Simulation summary

αII-vanadyl phosphate
functional: r2SCAN+rVV10
remark: without LO-TO splitting
highest zone-center phonon: 1129 cm⁻¹

GaMg$_2$La$_3$ (space group P-3m1)
functional: r2SCAN meta-GGA
remark: without LO-TO splitting
highest zone-center phonon: 211 cm⁻¹

PbTe$_2$ (space group I4/mcm), shear strain of +4.5% between the [110] and [001] directions
functional: r2SCAN meta-GGA
remark: without LO-TO splitting
highest zone-center phonon: 180 cm⁻¹

SnCr$_3$N (space group P-4m2)
functional: r2SCAN meta-GGA
remark: without LO-TO splitting
highest zone-center phonon: 556 cm⁻¹